Simulation summary

interfacial Ir occupying the Ni site in the NiSi₀.₅Ge₀.₅(010)/Si₀.₅Ge₀.₅(001) junction, 1.62 × 10¹⁴ atoms per square centimeter | HSE06 (remark: an idealized interface; the same calculation in r2SCAN failed its lab check) | electron barrier: 0.78 eV | hole barrier: 0.14 eV
Na(110) (Im-3m)/AgInSe₂(110) (I-42d) | r²SCAN+rVV10 with HSE06 band edges (remark: this method failed a lab check: a barrier's change between two metals on one substrate) | electron barrier: -0.557 eV | hole barrier: 1.44 eV
Cu₃Au(111)–single-layer MoSe₂ interface | r²SCAN+rVV10 with HSE06 band edges (remark: this method failed a lab check: a barrier's change between two contacts, against spectra) | electron barrier: 0.614 eV | hole barrier: 1.191 eV
untwinned (type-A) CoSi₂(111)/Si(111) heterointerface with Al atoms occupying Si sites, 1.95 × 10¹⁴ atoms per square centimeter | r2SCAN (remark: an idealized interface; this method failed its lab check) | electron barrier: 0.19 eV | hole barrier: 0.58 eV
ZrSi on CdSe(0001) | r²SCAN with HSE06 band edges (remark: this method failed a lab check: a barrier's change between two contacts on one III–V crystal; this method failed a lab check: a barrier's change between two nitrides or other such compounds on Si or Ge) | electron barrier: -0.363 eV | hole barrier: 1.78 eV
P63/mmc Ti(10-11) on F-43m CdS(110) | r²SCAN+rVV10 with HSE06 band edges (remark: this method failed a lab check: a barrier's change between two metals on one substrate) | electron barrier: 0.133 eV | hole barrier: 1.98 eV [expt.: Ti on CdS: Schottky barrier for electrons = 0.84 eV (300 K)]
Fm-3m Pt(100) on Pnma Sb2Se3(100) | r²SCAN+rVV10 with HSE06 band edges (remark: this method failed a lab check: a barrier's change between two metals on one substrate) | electron barrier: 1.12 eV | hole barrier: 0.221 eV
PrMg(110) (Pm-3m)/LaAlO₃(10-14) (R-3c) | r²SCAN+rVV10 with HSE06 band edges (remark: this method failed a lab check: a barrier's change between two metals on one substrate; 4f levels left out) | electron barrier: 0.80 eV | hole barrier: 4.45 eV
interstitial H at the Au(001)/β-Ga₂O₃(100) interface, 2.83 × 10¹⁴ atoms per square centimeter | r2SCAN (remark: a lone dopant may differ; an idealized interface; this method failed its lab check on Si and Ge) | electron barrier: 0.34 eV | hole barrier: 2.69 eV
Os(0001)/Y₂SiO₅(001) (X2 oxyorthosilicate type) | r²SCAN+rVV10 with HSE06 band edges | electron barrier: 3.51 eV
AuZn(100) (Pm-3m)/BaS(100) (Fm-3m) | r²SCAN+rVV10 with HSE06 band edges (remark: this method failed a lab check: a barrier's change between two metals on one substrate) | electron barrier: 0.934 eV | hole barrier: 2.13 eV
Cu₃Au(110) (Pm-3m)/Mg₃Nb₆O₁₁(11-20) (P-3m1) | r²SCAN+rVV10 with HSE06 band edges (remark: this method failed a lab check: a barrier's change between two metals on one substrate) | electron barrier: 0.478 eV | hole barrier: 0.704 eV
CuZn(110)/Sn-terminated SrSnO₃(010) (orthorhombic perovskite type) | r²SCAN+rVV10 with HSE06 band edges | electron barrier: 0.84 eV
Rh(100) (Fm-3m)/Sr₂Nb₂O₇(010) (Cmc2₁) | r²SCAN+rVV10 with HSE06 band edges (remark: this method failed a lab check: a barrier's change between two metals on one substrate) | electron barrier: 0.12 eV | hole barrier: 3.94 eV
Nb₅Se₄(110) (I4/m)/KLaTe₂(10-14) (R-3m) | r²SCAN+rVV10 with HSE06 band edges (remark: this method failed a lab check: a barrier's change between two metals on one substrate) | electron barrier: 0.81 eV | hole barrier: 1.15 eV
Pd(100) (Fm-3m)/TiPtGe(100) (F-43m) | r²SCAN+rVV10 with HSE06 band edges (remark: this method failed a lab check: a barrier's change between two metals on one substrate) | electron barrier: 1.11 eV | hole barrier: 0.39 eV
GaN–La₀.₈Si₀.₂O₁.₃₇N₀.₁₅ interface | r²SCAN with hybrid band edges (remark: a learned potential made the glass; this method failed a lab check: barrier for electrons) | electron barrier: 1.96 eV
4H-SiC–Nb₀.₈Ba₀.₂O₁.₆N₀.₄ interface | r²SCAN with hybrid band edges (remark: a learned potential made the glass; this method failed a lab check: barrier for electrons) | electron barrier: -0.506 eV
Pb(001) on HfO2(210) (polar orthorhombic hafnia structure) | r²SCAN+rVV10 with HSE06 band edges | electron barrier: 2.44 eV
P63/mmc C(0001) on P-6m2 InSe(0001) | r²SCAN+rVV10 with HSE06 band edges (remark: this method failed a lab check: a barrier's change between two metals on one substrate) | electron barrier: 0.00 eV | hole barrier: 1.10 eV
MoTe₂(001) (P2₁/m)/BaGeF₆(11-20) (R-3m) | r²SCAN+rVV10 with HSE06 band edges (remark: this method failed a lab check: a barrier's change between two metals on one substrate) | electron barrier: 2.66 eV | hole barrier: 5.90 eV
ReSi/Si(100), with segregated Ti | r²SCAN with HSE06 band edges (remark: this method failed its lab check) | electron barrier: 0.67 eV | hole barrier: 0.45 eV
Fd-3m LuIr2(111) on P63/mmc CaIn2P2(0001) | r²SCAN+rVV10 with HSE06 band edges (remark: this method failed a lab check: a barrier's change between two metals on one substrate) | electron barrier: 1.15 eV | hole barrier: -0.00491 eV
OsB2 on SiGe(001) | r²SCAN with HSE06 band edges (remark: this method failed its lab check) | electron barrier: 0.67 eV | hole barrier: 0.36 eV